SnIn2Se5 (P1) | PET-MAD-S 1.6 (machine-learned potential) | volume of the unit cell (Z = 1) 267.2 Å³
MoVPtS6 (Cm) | rev-vdW-DF2 | volume of the unit cell (Z = 2) 314.5 Å³
SnSc3N2 (P63/mmc) | DFT (LDA) | unit cell volume (12 atoms) 172.1 Å³ | volume per atom 14.34 Å³
Cs3Sb2I9 (P-3m1) | RPBE | cell volume V (14 atoms) 797.9 Å³ | volume per atom 56.99 Å³